Computed values

HfTi2Ru3Al6 (Imm2) was studied in r²SCAN, where its unit cell volume equals 354.0 Å³ and its number of formula units Z equals 2.
trigonal YInN₂ (P3m1, trigonal) was studied in r²SCAN, where its unit cell volume equals 61.36 Å³, its number of formula units Z equals 1 and its volume per atom equals 15.34 Å³.
Within r²SCAN, tetragonal Bi₂Tc₂O₇ (I4̄2d, tetragonal) is found to have a unit cell volume (Z = 4) of 577.7 Å³ and a volume per atom of 13.13 Å³.
rhombohedral Sr₂BiTaO₆ (R3̄, rhombohedral) was studied in SevenNet-l3i5 (machine-learned potential), where its unit cell volume (hexagonal axes, 30 atoms) equals 457.7 Å³.
Within r²SCAN, CsAuC2 (P42/mmc) is found to have a unit cell volume of 238.4 Å³ and a number of formula units Z of 2.
Within PET-OMAD-S (machine-learned potential), HfZr5N6 (C2/m) is found to have a unit cell volume of 281.0 Å³, a number of formula units Z of 2 and a volume per atom of 11.71 Å³.
Within GGA-PBE, trigonal HfMoN₂ (P3̄m1, trigonal) is found to have a unit cell volume (4 atoms) of 44.13 Å³ and a volume per atom of 11.03 Å³.
Within rSCAN, tetragonal ScTi₂RuN (I4/mcm, tetragonal) is found to have a unit cell volume (Z = 4) of 285.9 Å³.